First-principles data

DFT-PBEsol predicts that cubic germanium monoselenide (GeSe) (F-43m) has a unit cell volume (8 atoms) of 241.3 Å³.

r2SCAN+D3(BJ) gives trigonal Ti3S2Se4 (P3m1) a unit cell volume (9 atoms) of 188.1 Å³.

rev-vdW-DF2 gives orthorhombic MgScPt (Cmcm) a unit cell volume (12 atoms) of 224.5 Å³.

DFT (r2SCAN) predicts that tetragonal PdRh2Zn (I-4m2) has a unit cell volume of 111.0 Å³ and a number of formula units Z of 2.